First-principles data

PBEsol predicts that CaAg4P2 (P42/mnm) has a cell volume (14 atoms) of 251.0 Å³. HSE06 predicts that orthorhombic In2 S2 Se2 Zn1 (Cmm2) has a cell volume V of 362.7 Å³ and a number of atoms in the cell of 14. PBEsol gives trigonal F6 Mg1 Ti1 (P-31c) a unit cell volume (16 atoms) of 200.3 Å³ and a volume per atom of 12.52 Å³. r²SCAN gives tetragonal C1 Ge2 Si1 (P-4m2) a unit cell volume (Z = 1) of 65.58 Å³. GFN1-xTB (tight binding) predicts that GaAlAs2 (P-4m2) has a unit cell volume of 182.4 Å³ and a number of formula units Z of 2. r²SCAN predicts that beta-Sn has a unit-cell volume of 110.0 Å³, a number of atoms in the cell of 4 and a volume per atom of 27.50 Å³. r²SCAN gives trigonal Lu2 O2 S1 (P-3m1) a unit cell volume (5 atoms) of 77.45 Å³. MACE-MPA-0 (machine-learned potential) predicts that monoclinic Ce1 Na2 Se4 Y1 (C2/m) has a unit cell volume of 436.7 Å³ and a number of atoms in the cell of 16.